{"compound": "AuCu₂La₆", "space_group": "#71", "method": "r2SCAN meta-GGA", "ΔE_hull [meV atom⁻¹]": 48, "E_coh [eV per atom]": 4.11, "electronic density of states at the Fermi level N(EF) [per eV per atom]": 1.01, "band-structure Sommerfeld coefficient γ_band [mJ/(mol K²)]": 21.51, "crystallographic density Dx [g/cm3]": 7.24, "formation energy per atom including spin-orbit coupling [eV per atom]": -0.246}